DFT results

formula & space group & method & electron effective mass for density of states calculations [m_0] & minimum interband spacing to the next-higher band over near-edge electron states [eV] & smallest principal value of the conduction-band effective mass tensor [m_0] & m*_e along the heaviest axis [m_0] & interband spacing to the next-higher band at the electron band edge [eV] & density of states effective mass of holes m_dh [m_0] \\
\hline
Hg4As2BrCl & Pmma & r²SCAN+D4 & 0.13 & 1.04 & 0.05 & 0.22 & 1.15 & 2.01 \\